Ag2InGaTe2Se2 [C2] by r2SCAN for the defects, against the other code's G0W0 band edges → p-type doping limit above G0W0's valence-band top 0.45 eV, n-type doping limit below G0W0's conduction-band bottom -0.29 eV
BaSr2AlO4F [I4/mcm] by r2SCAN for the defects, against the other code's G0W0 band edges → p-type doping limit above G0W0's valence-band top 1.12 eV, n-type doping limit below G0W0's conduction-band bottom 2.09 eV